Simulation summary

Within PET-OMat-S (machine-learned potential), BaPtSn3 (I4mm, no. 107) is found to have a conventional cell volume (Z = 2) of 278.8 Å³ and a volume per atom of 27.88 Å³.
Within r²SCAN+rVV10, PbAl2S4 (I422, no. 97) is found to have a conventional cell volume of 320.3 Å³ and a number of formula units Z of 2.
Within r²SCAN+rVV10, Cs2BeB2O5 (Imm2) is found to have a conventional cell volume (20 atoms) of 339.0 Å³ and a volume per atom of 16.95 Å³.
Hf4SiC2 (Cmcm, no. 63) was studied in PBEsol, where its conventional cell volume (28 atoms) equals 423.1 Å³.
Within SevenNet-l3i5+D3(BJ) (machine-learned potential), Sr2HfTiO6 (Pmm2, no. 25) is found to have a conventional cell volume of 131.4 Å³ and a number of formula units Z of 1.
Cd2SnGeO6 (R3, no. 146) was studied in PET-MAD-S 1.6 (machine-learned potential), where its conventional cell volume (hexagonal axes) equals 338.9 Å³ and its number of formula units Z equals 3.
ordered Ge0.1Si0.9 (I-4m2, no. 119) was studied in PBEsol, where its conventional cell volume equals 406.0 Å³ and its number of atoms in the cell equals 20.
Within r²SCAN+D3(BJ), Zn2SiF8 (C2/m, no. 12) is found to have a conventional cell volume (22 atoms) of 234.6 Å³.
Zr2Pd2LiAg (Amm2, no. 38) was studied in HSE06, where its conventional cell volume (12 atoms) equals 211.0 Å³ and its volume per atom equals 17.59 Å³.
Within r²SCAN+rVV10, AgZnF5 (P-1, no. 2) is found to have a conventional cell volume of 92.12 Å³ and a number of atoms in the cell of 7.
Within PBEsol, ordered CdSe0.2Te0.8 (I-4m2, no. 119) is found to have a conventional cell volume (20 atoms) of 661.0 Å³.
Within PBE, Cr2CN (P4/mmm, no. 123) is found to have a conventional cell volume (Z = 1) of 34.65 Å³.
Within r2SCAN, TiS (P63/mmc, no. 194) is found to have a conventional cell volume (Z = 2) of 59.28 Å³.
Within PBEsol, CoZnSiO4 (Imma, no. 74) is found to have a conventional cell volume (Z = 4) of 272.1 Å³ and a volume per atom of 9.719 Å³.
Within r2SCAN, CoGa2F9 (C2/m, no. 12) is found to have a conventional cell volume of 323.0 Å³, a number of atoms in the cell of 24 and a volume per atom of 13.46 Å³.
Ga2PSb (P-4m2, no. 115) was studied in SevenNet-l3i5 (machine-learned potential), where its conventional cell volume equals 99.74 Å³ and its number of formula units Z equals 1.
TiZrO4 (P4/mmm) was studied in PBEsol, where its conventional cell volume (6 atoms) equals 60.08 Å³ and its volume per atom equals 10.01 Å³.
Within MACE-MPA-0 (machine-learned potential), PtNiGeSi (Pm, no. 6) is found to have a conventional cell volume of 115.7 Å³ and a number of formula units Z of 2.
ordered MoSe1.75Te0.25 (Cm, no. 8) was studied in r²SCAN+D3(BJ), where its conventional cell volume equals 506.3 Å³ and its number of atoms in the cell equals 24.
Sr3InN (C2/m) was studied in r²SCAN+rVV10, where its conventional cell volume equals 660.6 Å³ and its number of atoms in the cell equals 20.
Ti4Be2O (Fd-3m, no. 227) was studied in r2SCAN, where its conventional cell volume equals 1393 Å³ and its number of atoms in the cell equals 112.
Within LDA, SnPbSeTe (P4/mmm) is found to have a conventional cell volume (4 atoms) of 115.7 Å³ and a volume per atom of 28.93 Å³.
Ac3MgIr (R3m, no. 160) was studied in r²SCAN+rVV10, where its conventional cell volume (hexagonal axes, 75 atoms) equals 2494 Å³ and its volume per atom equals 33.26 Å³.
HfSSe (P3m1, no. 156) was studied in optB88-vdW, where its conventional cell volume equals 71.99 Å³, its number of formula units Z equals 1 and its volume per atom equals 24.00 Å³.
Within PBEsol, In3GaSb2N2 (Pm, no. 6) is found to have a conventional cell volume of 177.5 Å³, a number of atoms in the cell of 8 and a volume per atom of 22.19 Å³.
Within r²SCAN+D3(BJ), Bi2Te3-type In2Te3 is found to have a conventional cell volume (hexagonal axes) of 462.7 Å³ and a number of formula units Z of 3.
Within rev-vdW-DF2, Ti2PSe2 (R-3m, no. 166) is found to have a conventional cell volume (hexagonal axes, 15 atoms) of 283.1 Å³.
Zn2TeSe (P-4m2) was studied in HSEsol, where its conventional cell volume (4 atoms) equals 100.3 Å³ and its volume per atom equals 25.07 Å³.
Na2LiSbO4 (P-6m2, no. 187) was studied in revPBE, where its conventional cell volume (Z = 1) equals 115.4 Å³.
Cs4Cu2O3 (Imm2, no. 44) was studied in PBEsol, where its conventional cell volume equals 488.9 Å³ and its number of formula units Z equals 2.
Within rigid-ion Morse (force field), MgZn3O4 (Pmm2, no. 25) is found to have a conventional cell volume of 94.15 Å³ and a number of formula units Z of 1.
Ti3MoAl2 (Cmmm, no. 65) was studied in PET-OMat-S (machine-learned potential), where its conventional cell volume (24 atoms) equals 387.9 Å³.